{"compound": "tetragonal BeGa₂Se₄", "space_group": "I4̄", "method": "DFT-r2SCAN", "unit-cell volume [Å³]": 313.7, "number of formula units Z": 2, "volume per atom [Å³]": 22.41}
{"compound": "tetragonal HfCu₃S₄", "space_group": "I4̄2m", "method": "PET-MAD-S 1.6 (machine-learned potential)", "unit-cell volume [Å³]": 303.5, "number of formula units Z": 2}
{"compound": "orthorhombic CaCu₄P₂", "space_group": "Cmmm", "method": "PET-MAD-S 1.6 (machine-learned potential)", "unit-cell volume [Å³]": 200.8, "number of formula units Z": 2, "volume per atom [Å³]": 14.34}
{"compound": "PbSnTe2", "space_group": "P21/m", "method": "rev-vdW-DF2", "unit-cell volume (8 atoms) [Å³]": 267.8}
{"compound": "orthorhombic ordered Ta₀.₅Nb₀.₅N", "space_group": "Amm2", "method": "AM05", "unit-cell volume (24 atoms) [Å³]": 251.5}
{"compound": "Ga2Al2BiSb3", "space_group": "C2", "method": "r2SCAN+rVV10", "unit-cell volume [Å³]": 472.0, "number of formula units Z": 2}
{"compound": "Pt5AlSi", "space_group": "P4/mmm", "method": "DFT-r2SCAN", "unit-cell volume (7 atoms) [Å³]": 105.5}
{"compound": "triclinic Li₂V₇Si₄S₁₆", "space_group": "P1", "method": "r2SCAN+rVV10", "unit-cell volume (Z = 1) [Å³]": 525.8}
{"compound": "trigonal InAlN₂", "space_group": "P3m1", "method": "PET-OMAD-S (machine-learned potential)", "unit-cell volume [Å³]": 155.1, "number of formula units Z": 3, "volume per atom [Å³]": 12.92}
{"compound": "rock-salt YbSe", "method": "optB88-vdW", "unit-cell volume [Å³]": 198.6, "number of formula units Z": 4}
{"compound": "spinel MnFe₂O₄", "method": "DFT-HSE06", "unit-cell volume [Å³]": 616.0, "number of formula units Z": 8}
{"compound": "monoclinic AgSn₂As₃", "space_group": "Cc", "method": "r2SCAN+rVV10", "unit-cell volume (Z = 4) [Å³]": 656.6}
{"compound": "triclinic KCrH₄", "space_group": "P1̄", "method": "DFT-r2SCAN", "unit-cell volume [Å³]": 155.6, "number of atoms in the cell": 12}
{"compound": "α-CsPbCl₃", "method": "DFT (LDA)", "unit-cell volume [Å³]": 169.3, "number of atoms in the cell": 5}
{"compound": "orthorhombic LaSc₂Ga₂", "space_group": "Fmmm", "method": "DFT-PBEsol", "unit-cell volume [Å³]": 466.7, "number of formula units Z": 4}
{"compound": "cubic Ba₂MgIrO₆", "space_group": "Fm3̄m", "method": "DFT-PBE", "remark": "not the ground state", "unit-cell volume (40 atoms) [Å³]": 546.5}
{"compound": "orthorhombic AlFeO₃", "space_group": "Amm2", "method": "DFT-PBEsol", "remark": "not the ground state", "unit-cell volume (Z = 2) [Å³]": 100.9}
{"compound": "ScIn3O6", "space_group": "R3", "method": "DFT (LDA)", "unit-cell volume (hexagonal axes, 30 atoms) [Å³]": 367.9, "volume per atom [Å³]": 12.26}
{"compound": "delta-TiH2", "space_group": "Fm-3m", "method": "DFT-PBE", "unit-cell volume (12 atoms) [Å³]": 86.49}
{"compound": "tetragonal Hg₄SSe₂Te", "space_group": "P4̄m2", "method": "PET-OMAD-S (machine-learned potential)", "unit-cell volume [Å³]": 234.2, "number of formula units Z": 1, "volume per atom [Å³]": 29.28}
{"compound": "hexagonal Na₂ZrWS₄", "space_group": "P6̄m2", "method": "PET-OMAD-S (machine-learned potential)", "unit-cell volume [Å³]": 145.0, "number of formula units Z": 1}
{"compound": "rhombohedral Mg₂SnGeO₆", "space_group": "R3", "method": "SevenNet-l3i5+D3(BJ) (machine-learned potential)", "unit-cell volume (hexagonal axes) [Å³]": 315.6, "number of atoms in the cell": 30}
{"compound": "La2(HPO3)3·2H2O", "space_group": "P-1", "method": "DFT-r2SCAN", "unit-cell volume (Z = 2) [Å³]": 532.7}
{"compound": "monoclinic Sb₆S₃Se₂Te₄", "space_group": "Cm", "method": "rVV10", "unit-cell volume [Å³]": 906.0, "number of formula units Z": 2}
{"compound": "monoclinic LaGdCu₂O₄", "space_group": "C2/m", "method": "DFT-PBE", "unit-cell volume [Å³]": 277.8, "number of formula units Z": 2}
{"compound": "hexagonal CrNi₅", "space_group": "P6̄2m", "method": "MEAM (force field)", "unit-cell volume [Å³]": 66.38, "number of formula units Z": 1}
{"compound": "monoclinic MgSe₂", "space_group": "C2/m", "method": "DFT (LDA)", "unit-cell volume [Å³]": 140.4, "number of formula units Z": 2}
{"compound": "trigonal TiNb₂N₃", "space_group": "P3̄m1", "method": "DFT-PBEsol", "unit-cell volume [Å³]": 60.46, "number of formula units Z": 1}
{"compound": "tetragonal SrNi₂Pb₂", "space_group": "I4/mmm", "method": "DFT-PBEsol", "unit-cell volume (Z = 2) [Å³]": 225.6}
{"compound": "double perovskite Ba₂MgWO₆", "space_group": "Fm3̄m", "method": "DFT-r2SCAN", "unit-cell volume (Z = 4) [Å³]": 534.3}
{"compound": "zinc-blende ScN", "space_group": "F-43m", "method": "DFT-PBE", "unit-cell volume (8 atoms) [Å³]": 116.6, "volume per atom [Å³]": 14.57}
{"compound": "cubic AlV₃O₆", "space_group": "Ia3̄", "method": "r2SCAN+U", "unit-cell volume [Å³]": 798.4, "number of formula units Z": 8, "volume per atom [Å³]": 9.980}